Simulation summary

* lanthanum platinum gold silicide LaPtAuSi2 (#129): r2SCAN absorption of a small sphere in water (400 to 700 nm) 16 μm²/μm³, absorption of a small sphere in water (700 to 1350 nm) 8.8 μm²/μm³
* Pd2B (Pnnm): r2SCAN absorption of a small sphere in water (400 to 700 nm) 17 μm²/μm³, absorption of a small sphere in water (700 to 1350 nm) 8.2 μm²/μm³
* PrNi2Ge2 (I4/mmm): r2SCAN absorption of a small sphere in water (400 to 700 nm) 18 μm²/μm³, absorption of a small sphere in water (700 to 1350 nm) 10 μm²/μm³
* strontium silver oxide Sr3Ag2O5 (#71): r2SCAN absorption of a small sphere in water (400 to 700 nm) 10 μm²/μm³, absorption of a small sphere in water (700 to 1350 nm) 18 μm²/μm³
* intermetallic WAl (#227): r2SCAN absorption of a small sphere in water (400 to 700 nm) 14 μm²/μm³, absorption of a small sphere in water (700 to 1350 nm) 4.1 μm²/μm³
* intermetallic RhZnGa (#47): r2SCAN absorption of a small sphere in water (400 to 700 nm) 33 μm²/μm³, absorption of a small sphere in water (700 to 1350 nm) 7.2 μm²/μm³
* La4Bi2PTe (#10): r2SCAN+rVV10 absorption of a small sphere in water (400 to 700 nm) 10 μm²/μm³, absorption of a small sphere in water (700 to 1350 nm) 4.2 μm²/μm³
* Y2Ni4Ge3P (#99): r2SCAN absorption of a small sphere in water (400 to 700 nm) 18 μm²/μm³, absorption of a small sphere in water (700 to 1350 nm) 8.9 μm²/μm³
* barium iridium silicide BaIr5Si3 (#63): r2SCAN absorption of a small sphere in water (400 to 700 nm) 15 μm²/μm³, absorption of a small sphere in water (700 to 1350 nm) 5.1 μm²/μm³
* intermetallic TiV5W4 (#123): r2SCAN absorption of a small sphere in water (400 to 700 nm) 11 μm²/μm³, absorption of a small sphere in water (700 to 1350 nm) 4.7 μm²/μm³
* Mg5Au4Ge (P4/mmm): r2SCAN absorption of a small sphere in water (400 to 700 nm) 9.3 μm²/μm³, absorption of a small sphere in water (700 to 1350 nm) 1.5 μm²/μm³
* intermetallic CaYRhGa (#38): r2SCAN absorption of a small sphere in water (400 to 700 nm) 20 μm²/μm³, absorption of a small sphere in water (700 to 1350 nm) 5.5 μm²/μm³
* intermetallic Hf2RhPt5 (#55): r2SCAN absorption of a small sphere in water (400 to 700 nm) 7.2 μm²/μm³, absorption of a small sphere in water (700 to 1350 nm) 2.8 μm²/μm³
* intermetallic MgCuAl (#74): r2SCAN absorption of a small sphere in water (400 to 700 nm) 9.1 μm²/μm³, absorption of a small sphere in water (700 to 1350 nm) 2.7 μm²/μm³
* intermetallic Mo6Cr7 (#166): r2SCAN absorption of a small sphere in water (400 to 700 nm) 8.1 μm²/μm³, absorption of a small sphere in water (700 to 1350 nm) 3.1 μm²/μm³
* Ca3Ag3SiP2 (P-62m): r2SCAN absorption of a small sphere in water (400 to 700 nm) 7.5 μm²/μm³, absorption of a small sphere in water (700 to 1350 nm) 8.2 μm²/μm³